r2SCAN+rVV10 with HSE06 band edges gives P4/nmm LaSF(101) on Pm-3m SrTiO3(100), fit 2 a hole barrier from LaSF into SrTiO3 of 0.773 eV and an electron barrier from SrTiO3 into LaSF of -0.209 eV.